Calculated properties

BaMgSb2 (I4/mmm); r2SCAN+rVV10; states at the Fermi level per eV per atom of its element (Ba 5d): 0.23; states at the Fermi level per eV per atom of its element (Sb 5s): 0.007; states at the Fermi level per eV per atom of its element (Sb 5p): 0.20
orthorhombic V2Fe3Al3 (#71); r2SCAN; states at the Fermi level per eV per atom of its element (V 3d): 0.54; states at the Fermi level per eV per atom of its element (Fe 3d): 0.73; states at the Fermi level per eV per atom of its element (Al 3p): 0.12
SrRuZnP (P4/nmm); r2SCAN; states at the Fermi level per eV per atom of its element (Sr 4d): 0.53; states at the Fermi level per eV per atom of its element (Ru 4d): 0.54; states at the Fermi level per eV per atom of its element (Zn 3d): 0.005; states at the Fermi level per eV per atom of its element (P 3p): 0.17
tetragonal Mn2CoIr9 (#123); r2SCAN; states at the Fermi level per eV per atom of its element (Mn 3d): 0.53; states at the Fermi level per eV per atom of its element (Co 3d): 0.71; states at the Fermi level per eV per atom of its element (Ir 5d): 0.83
LaSc2NiRh2Sn3 (Amm2); r2SCAN; states at the Fermi level per eV per atom of its element (La 5d): 0.41; states at the Fermi level per eV per atom of its element (La 4f): 0.068; states at the Fermi level per eV per atom of its element (Sc 3d): 0.46; states at the Fermi level per eV per atom of its element (Ni 3d): 0.31; states at the Fermi level per eV per atom of its element (Rh 4d): 0.40; states at the Fermi level per eV per atom of its element (Sn 5s): 0.022
orthorhombic SrCaCu10 (#47); r2SCAN; states at the Fermi level per eV per atom of its element (Sr 4d): 0.59; states at the Fermi level per eV per atom of its element (Ca 3d): 0.41; states at the Fermi level per eV per atom of its element (Cu 3d): 0.10
orthorhombic Y5Si2Sb2 (#64); r2SCAN+rVV10; states at the Fermi level per eV per atom of its element (Y 4d): 1.11; states at the Fermi level per eV per atom of its element (Si 3p): 0.090; states at the Fermi level per eV per atom of its element (Sb 5s): 0.010; states at the Fermi level per eV per atom of its element (Sb 5p): 0.072
triclinic Ca2FeRhO6 (#2); r2SCAN+U; states at the Fermi level per eV per atom of its element (Ca 3d): 0.038; states at the Fermi level per eV per atom of its element (Fe 3d): 0.077; states at the Fermi level per eV per atom of its element (Rh 4d): 1.52; states at the Fermi level per eV per atom of its element (O 2p): 0.23